Calculated properties

1. CsBiBr2 [P4/mmm]: r2SCAN magnetic moment 0.00 μB/formula unit
2. half-Heusler LuAuPb: r2SCAN+rVV10 magnetic moment 0.00 μB/formula unit
3. Hf4SeS [P4mm]: r2SCAN (remark: the magnetic order is undecided) net moment 0.00 μB per formula unit
4. YWB4 [Pbam]: r2SCAN+rVV10 net moment 0.00 μB/formula unit
5. ZrRhCu [Pnma]: r2SCAN net magnetic moment per formula unit 0.00 μB
6. CuMn2O4 [Fd-3m]: PBE net moment per formula unit 5.00 μB
7. Lu5Se4 [R-3m]: r2SCAN magnetic moment 0.35 μB per formula unit
8. MnCo5Zn6 [Cmmm]: PBEsol (remark: another spin order may be lower) magnetic moment 5.72 μB per formula unit
9. L12 FePd3: LDA magnetic moment per formula unit 4.18 μB
10. HoNiSi [Pnma]: r2SCAN (remark: 4f moments left out) total spin moment 0.00 μB per formula unit
11. Cs2RbCrO4 [Pmmn]: r2SCAN+U (remark: the magnetic order is undecided) total spin moment per formula unit 1.00 μB
12. Rh7Pd [Fm-3m]: r2SCAN magnetic moment 0.00 μB/formula unit
13. NiTiSiO5 [P1]: r2SCAN+U magnetic moment per formula unit 0.00 μB
14. Magnéli phase V6O11: r2SCAN+U net magnetic moment 8.00 μB/formula unit
15. Ta8SbSe [P4]: r2SCAN total spin moment 0.00 μB/formula unit
16. MnCo2Pd5 [Pm]: r2SCAN (remark: another spin order may be lower) net magnetic moment per formula unit 9.38 μB